Computed values

SevenNet-0 (machine-learned potential) gives BVO4 (space group Cmmm) a volume of the unit cell of 101.4 Å³ and a number of atoms in the cell of 12.
PET-OMAD-S (machine-learned potential) gives Al2NP (space group R3m, rhombohedral) a volume of the unit cell (hexagonal axes, Z = 3) of 179.4 Å³.
r²SCAN predicts that YMgRh4Bi2 (space group P4/mmm, tetragonal) has a volume of the unit cell (8 atoms) of 143.6 Å³.
vdW-DF predicts that ordered Cs0.5KRb0.5NO8Br (space group C222, orthorhombic) has a volume of the unit cell of 828.7 Å³ and a number of atoms in the cell of 48.
r²SCAN predicts that orthorhombic BeSiN2 (space group Pna21) has a volume of the unit cell (Z = 4) of 133.4 Å³.
r²SCAN gives type-II clathrate NaSi17 a volume of the unit cell of 3152 Å³, a number of formula units Z of 8 and a volume per atom of 21.89 Å³.
HSE predicts that Ti2N (space group P-3m1, trigonal) has a volume of the unit cell (3 atoms) of 36.50 Å³.
r²SCAN gives MnFeAl2 (space group Cmmm) a volume of the unit cell of 107.0 Å³ and a number of atoms in the cell of 8.
PET-MAD-S 1.6 (machine-learned potential) gives CoZr3Ni2Si3 (space group P3m1) a volume of the unit cell of 149.1 Å³ and a number of atoms in the cell of 9.
MACE-MPA-0 (machine-learned potential) gives Ba3Zn3AsPTeO14 (space group P3) a volume of the unit cell of 353.5 Å³ and a number of formula units Z of 1.
PET-OMat-S (machine-learned potential) gives Nb2PN (space group P63/mmc) a volume of the unit cell (Z = 2) of 109.0 Å³.
rMS-RPBEl predicts that ScCoFeGe2 (space group I-4m2) has a volume of the unit cell of 147.5 Å³ and a number of formula units Z of 2.
r²SCAN predicts that TiTa4 (space group R-3m, rhombohedral) has a volume of the unit cell (hexagonal axes, Z = 3) of 267.8 Å³ and a volume per atom of 17.85 Å³.
MACE-MPA-0 (machine-learned potential) predicts that ordered Zn0.2Hg0.8Se (space group I-4, tetragonal) has a volume of the unit cell (20 atoms) of 587.6 Å³ and a volume per atom of 29.38 Å³.
r²SCAN predicts that baddeleyite-type TiO2 (space group P21/c) has a volume of the unit cell (Z = 4) of 116.4 Å³ and a volume per atom of 9.701 Å³.
r²SCAN predicts that Y6Pd2N (space group P21/c) has a volume of the unit cell of 436.3 Å³, a number of formula units Z of 2 and a volume per atom of 24.24 Å³.
r2SCAN+D4 gives inverse spinel NiFe2O4 (space group Imma, orthorhombic) a volume of the unit cell of 288.7 Å³ and a number of formula units Z of 4.
GGA-PBEsol predicts that full-Heusler FeCo2Ga has a volume of the unit cell of 178.8 Å³ and a number of formula units Z of 4.
HSE gives Li2ZrN2 (space group P-3m1, trigonal) a volume of the unit cell (5 atoms) of 50.00 Å³.
r²SCAN predicts that Na3N (space group Pm-3m, cubic) has a volume of the unit cell of 104.7 Å³ and a number of atoms in the cell of 4.
GGA-PBE predicts that 6H-SiC (space group P63mc, hexagonal) has a volume of the unit cell (Z = 6) of 126.0 Å³.
r2SCAN+SOC gives ordered Ta0.5Nb0.5MoP2 (space group Pmm2, orthorhombic) a volume of the unit cell of 121.1 Å³ and a number of atoms in the cell of 8.
r²SCAN predicts that TmNi4In (space group F-43m, cubic) has a volume of the unit cell of 333.1 Å³, a number of atoms in the cell of 24 and a volume per atom of 13.88 Å³.
PET-MAD-S 1.6 (machine-learned potential) gives NbCoMo4 (space group Cmm2, orthorhombic) a volume of the unit cell (12 atoms) of 181.4 Å³.